Calculated properties

Formula & Space group & Theory & Result \\
\hline
1T-zirconium(IV) sulfide & - & DFT (r2SCAN) & unit cell volume (Z = 1) 71.94 Å³; volume per atom 23.98 Å³ \\
Hg2La2O2Te3 & #119 & DFT (r2SCAN) & unit cell volume 490.1 Å³; number of atoms in the cell 18; volume per atom 27.23 Å³ \\